r2SCAN+U run on Ba3Mn2ScO9 in P63/mmc, T = 600 K finished: frequency below which phonons contribute 50% of κL in 100 nm grains = 60 cm⁻¹, frequency below which phonons contribute 90% of κL in 100 nm grains = 231 cm⁻¹
r2SCAN+rVV10 run on LaTe3 in Cmcm finished: La 5d PDOS per atom integrated over occupied states = 2.0, La 4f PDOS per atom integrated over occupied states = 0.2, lanthanum 4f band centre (filled states only, Fermi level at zero) = -1.41 eV, Te 5s PDOS per atom integrated over occupied states = 1.8, tellurium 5s band centre (filled states only, Fermi level at zero) = -10.87 eV, Te 5p PDOS per atom integrated over occupied states = 4.2
r²SCAN run on Rh4PtIn5 in P4/mmm (remark: metallic, and in good metals electrons carry most of the heat) finished: B/G = 3.62, P-wave velocity VP = 4.44 km s⁻¹, S-wave velocity VS = 2.00 km s⁻¹, average elastic wave velocity vm = 2.25 km s⁻¹, Debye temperature θD = 262 K, amorphous limit of the lattice thermal conductivity = 0.72 W m⁻¹ K⁻¹
r²SCAN run on Sr2ScRhO6 in Fm-3m finished: EFG Vzz (Sr) = 0.00 ×10²¹ V/m², EFG Vzz (Sc) = 0.00 ×10²¹ V/m², EFG Vzz (Rh) = 0.00 ×10²¹ V/m², EFG Vzz (O) = 6.97 ×10²¹ V/m², ηQ(O) = 0.00, O quadrupolar coupling magnitude = 4.32 MHz
PBEsol run on MnCo in R-3m (remark: not the ground state; doubtful) finished: average volume per atom = 10.1 Å^3/atom
r²SCAN run on Mn3Ni5 in Cmmm finished: ε2^inter(0.5 eV) = 36, ε2^inter(0.75 eV) = 46, ε2^inter(1 eV) = 34, ε2^inter(1.25 eV) = 38, ε2^inter(1.5 eV) = 34, ε2^inter(2 eV) = 45
r2SCAN+rVV10 run on Pm-3m FeNi3(100) on R-3c AlF3(01-12) finished: shortest distance across the interface = 2.03 Å, potential step due to the interface dipole = 0.17 eV
r²SCAN run on Zr4Rh3Pt in Pm finished: elastic constant C46 = -0.5 GPa
PBEsol run on Bi2O2S in Pnnm, +0.5% isotropic strain within the (100) plane finished: E_strain = 0.325 meV per atom, average in-plane stress (tensile positive) = 0.783 GPa
r2SCAN+rVV10 with HSE06 band edges run on PtSSe/ZrSe2 vdW heterojunction (remark: this method failed a lab check: barrier for holes) finished: valence-band offset (ZrSe2 minus PtSSe) = 0.0721 eV
r²SCAN run on NiIr5Ga4 in P4/mmm finished: resistivity × MFP, worst axis = 39.3 ×10⁻¹⁶ Ω m², transport spin polarization = 25 %
r²SCAN run on Zn3FeSe4 in Pmm2 finished: net magnetization = 0.00 Bohr magnetons per atom